According to r²SCAN, palladium diselenide (Pa3̄) (+2.25% biaxial (001) strain at constant perpendicular cell length) has a strain energy per atom of 10.96 meV/atom and a ⟨σ∥⟩ (tension positive) of 3.610 GPa.